Simulation summary

Crystal; Space group; Functional; Result
Cd3 Mg2 S4 Se1; Cm, #8; r²SCAN; "unit cell volume 498.8 Å³; number of atoms in the cell 20; volume per atom 24.94 Å³"
Bi1 O1 Se1; I4/mmm, #139; r2SCAN+D4; "unit cell volume 245.0 Å³; number of formula units Z 4"
Sr2CN2H2; P-3m1, #164; AM05; "unit cell volume 118.2 Å³; number of formula units Z 1"
cubic perovskite SrNbO3; -; PBE; "unit cell volume 66.71 Å³; number of atoms in the cell 5"
germanium dioxide (GeO2); P1, #1; HISS; "unit cell volume (Z = 4) 238.0 Å³; volume per atom 19.83 Å³"
TiMo2Ga; P4/mmm; PET-OMat-S (machine-learned potential); unit cell volume (4 atoms) 62.09 Å³
Co2Al5; P63/mmc; SevenNet-l3i5 (machine-learned potential); "unit cell volume 387.1 Å³; number of atoms in the cell 28; volume per atom 13.83 Å³"
Al1 Ga1 P1 Sb1; Pmc2_1, #26; PBEsol; "unit cell volume 193.9 Å³; number of atoms in the cell 8"